{"compound": "Fe₆SbSi", "space_group": "P4/mmm", "method": "PET-OMat-S (machine-learned potential)", "incompressibility [GPa]": 177}